DFT results

Within r2SCAN+rVV10, silver indium diselenide (AgInSe₂) [P3m1] is found to have a silver 4d density of states at the Fermi energy per eV per silver atom of 0.16, an indium 5s density of states at the Fermi energy per eV per indium atom of 0.052, an indium 5p density of states at the Fermi energy per eV per indium atom of 0.040 and a selenium 4p density of states at the Fermi energy per eV per selenium atom of 0.22.